DFT results

At the VASP (PBEsol, Makov-Payne) level, threefold F beside Si in polar HfO2 at Δμ(O) = −3 eV shows a thermal ionisation energy of the first trapped electron of 0.544 eV, an optical ionization energy of the first trapped electron of 2.37 eV and an E$_{bind}$ of 0.195 eV.